DFT results

RbKLiAs in P2$_{1}$/m by PBEsol → volume of the unit cell (Z = 2) 249.4 Å³, volume per atom 31.18 Å³
Ti3AlC2 in P63/mmc by PBEsol → volume of the unit cell 149.2 Å³, number of formula units Z 2, volume per atom 12.43 Å³
B2 RuAl in Pm-3m by PBE → volume of the unit cell (Z = 1) 27.10 Å³, volume per atom 13.55 Å³
MgCoGa$_{4}$ in Pmma by r2SCAN → volume of the unit cell 189.2 Å³, number of atoms in the cell 12
CoRuCuAl in I$\bar{4}$m2 by PBEsol → volume of the unit cell 97.63 Å³, number of atoms in the cell 8
MnSb2 in I212121 by r2SCAN+rVV10 → volume of the unit cell 335.5 Å³, number of formula units Z 4
Rb3BiNp2O9 in P-3m1 by r2SCAN+U → volume of the unit cell 244.5 Å³, number of formula units Z 1
BaHg$_{2}$ in P6/mmm by r2SCAN → volume of the unit cell (3 atoms) 96.72 Å³
V3CP in Cmcm by PBEsol → volume of the unit cell (20 atoms) 219.6 Å³, volume per atom 10.98 Å³
Cu$_{2}$MgS$_{2}$ in C2 by r2SCAN → volume of the unit cell (20 atoms) 374.4 Å³
SrCoZn$_{11}$ in C2/m by r2SCAN → volume of the unit cell (26 atoms) 404.0 Å³
HfV$_{2}$C$_{2}$ in R$\bar{3}$m by PET-OMAD-S (machine-learned potential) → volume of the unit cell (hexagonal axes) 169.7 Å³, number of formula units Z 3, volume per atom 11.31 Å³
ordered AlP$_{0.5}$As$_{0.5}$ in P3m1 by GFN1-xTB (tight binding) → volume of the unit cell 85.77 Å³, number of atoms in the cell 4
TaW3S7Te in Cm by vdW-DF-cx → volume of the unit cell (24 atoms) 455.1 Å³
Ge$_{2}$Sn$_{5}$C in Pmm2 by PBEsol → volume of the unit cell (8 atoms) 209.6 Å³, volume per atom 26.21 Å³
MgAl$_{10}$O$_{16}$ in R3m by PBEsol → volume of the unit cell (hexagonal axes, Z = 3) 758.1 Å³
La$_{3}$Lu in Pm$\bar{3}$m by PBE → volume of the unit cell (4 atoms) 140.0 Å³
demicheleite-(I) (BiSI) in Pnma by PBE+D3(BJ) → volume of the unit cell (12 atoms) 358.9 Å³
Y2Te3 in Fddd by HSE06 → volume of the unit cell 2813 Å³, number of atoms in the cell 80, volume per atom 35.16 Å³
cubic perovskite BaMoO$_{3}$ by r2SCAN → volume of the unit cell (5 atoms) 65.92 Å³
La$_{2}$Mn$_{2}$I in P$\bar{6}$m2 by PBEsol → volume of the unit cell (Z = 1) 122.3 Å³, volume per atom 24.45 Å³
Ta$_{3}$P$_{5}$ in Cmcm by PBEsol → volume of the unit cell (32 atoms) 547.9 Å³
Y$_{2}$ScAl$_{3}$N$_{6}$ in Pmmm by PET-OMat-S (machine-learned potential) → volume of the unit cell 138.4 Å³, number of formula units Z 1, volume per atom 11.53 Å³
TiGa$_{2}$Ge in I$\bar{4}$m2 by r2SCAN → volume of the unit cell 124.6 Å³, number of atoms in the cell 8, volume per atom 15.58 Å³
NbPt$_{5}$Zn$_{2}$ in I4/mmm by MACE-MPA-0 (machine-learned potential) → volume of the unit cell (Z = 2) 244.7 Å³
ordered Hf$_{0.5}$Ti$_{1.5}$Sn in P$\bar{3}$m1 by r2SCAN → volume of the unit cell (12 atoms) 229.5 Å³
HfZr$_{2}$TaN$_{4}$ in P3m1 by r2SCAN → volume of the unit cell 92.25 Å³, number of atoms in the cell 8
InNbO$_{4}$ in F$\bar{4}$3m by r2SCAN → volume of the unit cell 707.2 Å³, number of formula units Z 4
kesterite-type Cu$_{2}$ZnSnS$_{4}$ by WC → volume of the unit cell (Z = 2) 316.2 Å³
Ir$_{4}$Ga$_{3}$Si in Im$\bar{3}$m by PBE → volume of the unit cell 225.9 Å³, number of atoms in the cell 16, volume per atom 14.12 Å³
KNiUSe$_{3}$ in Cmcm by r2SCAN+rVV10 → volume of the unit cell (Z = 4) 607.9 Å³
Ti$_{10}$PdSb$_{5}$ in I422 by r2SCAN → volume of the unit cell 579.8 Å³, number of formula units Z 2, volume per atom 18.12 Å³